Computed values

## D019 InTi3
PET-OMat-S (machine-learned potential) results
volume: 18.2 Å³/atom

## cubic perovskite BeF3Rb
hybrid DFT (HSE06) results
volume: 11.1 Å³/atom